Compound, Space group, Case, Method, Remark, Result, measured
SnSi3CGe3, Pmm2, "neutral C vacancy, 32-atom cell", HISS, -, D(E) averaged from about 0.4 eV below to about 0.4 eV above E_F 0.148 states/eV per atom, -
SiC, Pnma, (100) surface, DFT-r2SCAN, -, γ_surf 2.30 J m-2, "SiC (hexagonal, P63mc): mean surface energy = 3 J/m²"
cubic KMgBO₃, "P2₁3, no. 198", electrons in the conduction band, HSE06 + spin-orbit coupling, -, S at carrier concentration 1e+18 cm⁻³ and T = 900 K -555 uV/K; S at carrier concentration 1e+19 cm⁻³ and T = 900 K -358 uV/K; S at carrier concentration 1e+20 cm⁻³ and T = 900 K -173 uV/K, -
tetragonal zirconium(IV) chloride, "I4̄2m, no. 121", pressure: 2 GPa, HSE06+D3, -, dilatation ΔV/V -19.54 %, -
Sr3SSe2, Immm, -, GW (G0W0@r²SCAN), -, calculated minimum direct band gap 4.287 eV, -
monoclinic EuAg₃MgIr₃(SO₄)₈, "C2/m, no. 12", -, HSEsol, the magnetic order is undecided, magnetization M 0.15 μ_B/atom, -
cubic CaAg₅, "F4̄3m, no. 216", -, MACE-MPA-0 (machine-learned potential), -, average volume per atom 20.8 Å3/atom, -
orthorhombic EuZrS₃, "Pnma, no. 62", -, DFT-r2SCAN, -, minimum zirconium–sulfur bond distance d_min 2.54 Å; minimum europium–sulfur bond distance d_min 2.89 Å, -
hexagonal PrPdIn, "P6̄2m, no. 189", -, DFT-r2SCAN, -, average QTAIM charge of Pr 1.47 e; average QTAIM charge of Pd -1.26 e; average QTAIM charge of In -0.20 e, -
tetragonal TmCrO₄, "I4₁22, no. 98", -, r²SCAN+U, -, average on-site force constant of Tm 206 N/m; average on-site force constant of Cr 736 N/m; average on-site force constant of O 238 N/m, -
Nb3V2B6, Cmmm, -, DFT-r2SCAN, -, optical reflectivity R at 450 nm 49 %; optical reflectivity R at 550 nm 51 %; optical reflectivity R at 633 nm 54 %; optical reflectivity R at 650 nm 54 %, -
orthorhombic Y₆Mg₅Au, "Cmmm, no. 65", -, DFT-r2SCAN, -, formation energy per atom -0.23 eV atom⁻¹, -
monoclinic LaYNBr₃, "C2/m, no. 12", -, r²SCAN+rVV10, -, calculated smallest direct gap 2.77 eV, -
Mn₅Ge₃ (0001) [P6₃/mcm] on top of ZrO₂ (101) [P4₂/nmc], -, -, r²SCAN+rVV10, this method failed a lab check: work of separation, W_sep 1.22 J m-2, -
Zr3NbC2N2, R-3m, -, DFT-r2SCAN, -, average QTAIM charge of Zr 2.01 e; average QTAIM charge of Nb 1.82 e; average QTAIM charge of C -1.99 e; average QTAIM charge of N -1.94 e, -
triclinic Hf₇ZrO₁₆, "P1̄, no. 2", temperature: 600 K, DFT-r2SCAN, -, frequency at which the normalised accumulated lattice thermal conductivity reaches 50% 67 cm^-1; frequency at which the normalised accumulated lattice thermal conductivity reaches 90% 352 cm^-1, -
rhombohedral In₄Ga₃Sb₃As₄, "R3m, no. 160", -, PET-OMAD-S (machine-learned potential), -, lowest q = 0 optical phonon frequency ν_opt (minus sign if imaginary) 22.51 cm^-1, -
rhombohedral LaOF, R-3m, V on La's site, r²SCAN with HSE06 band edges, -, 300 K emission peak width (FWHM) for capture of a CBM electron by the +2 charge state 0.81 eV, -
orthorhombic RhGaS, "Pmn2₁, no. 31", "[010] axis strained by +2%, remaining dimensions unchanged", DFT-HSE06, -, calculated energy band gap 0.84 eV, -
cubic Ca₆NpO₈, "Fm3̄m, no. 225", -, r²SCAN+U, -, electric field gradient (EFG) V_zz at calcium nuclei 0.97 ×10²¹ V/m²; (V_xx − V_yy)/V_zz at the Ca site 0.75; magnitude of C_Q(Ca) 0.958 MHz; highest-frequency Ca NQR line 0.193 MHz; electric field gradient (EFG) V_zz at neptunium nuclei 0.00 ×10²¹ V/m², -
Ni12ZnB5, Immm, -, DFT-r2SCAN, -, "color coordinate L* 82; color coordinate a* 0.00; CIELAB b* (+ yellow, − blue) 2; colour coordinate C* (CIELAB) 2", -
monoclinic Sc₃Ag₂Al₄, "C2/m, no. 12", -, DFT-r2SCAN, -, electric field gradient (EFG) V_zz at silver nuclei 9.86 ×10²¹ V/m²; (V_xx − V_yy)/V_zz at the Ag site 0.14, -
Si (111) covered by RhO₂, -, -, r²SCAN with HSE06 band edges, this method failed its lab check, n-type Schottky barrier 0.42 eV; p-type Schottky barrier 0.70 eV, -
orthorhombic InSbS₄, "Imma, no. 74", temperature: 300 K, DFT-r2SCAN, -, "κ_L along a in a single 100 nm grain 3.3 W/(m K); single-grain lattice thermal conductivity κ_l (b axis, 100 nm grain) 2.5 W/(m K); lattice thermal conductivity κ_L of an individual 100 nm crystallite along the c axis 2.3 W/(m K)", -